Simulation summary

According to DFT-r2SCAN, BaAg$_{2}$CuTe$_{3}$ in No. 11 has an E$_{f}$ of -0.62 eV per atom.